DFT results

r2SCAN meta-GGA predicts that intermetallic Sr3Au4In2 (space group No. 12) has a 11 component of the elastic stiffness tensor in Voigt notation of 61.3 GPa, a 12 component of the elastic stiffness tensor in Voigt notation of 59.4 GPa, a 13 component of the elastic stiffness tensor in Voigt notation of 38.2 GPa, a 22 component of the elastic stiffness tensor in Voigt notation of 82.4 GPa, a 23 component of the elastic stiffness tensor in Voigt notation of 45.3 GPa and a 33 component of the elastic stiffness tensor in Voigt notation of 68.5 GPa.